## Na2Si2O5 (P21/c), at 600 K
r2SCAN meta-GGA results
50% thermal conductivity accumulation frequency at 100 nm grain size: 82 cm⁻¹
90% thermal conductivity accumulation frequency at 100 nm grain size: 665 cm⁻¹